First-principles data

compound; symmetry; theory; volume of the unit cell (hexagonal axes, 12 atoms) [Å³]
Cu1 Ni1; R-3m, No. 166; HSE06; 138.3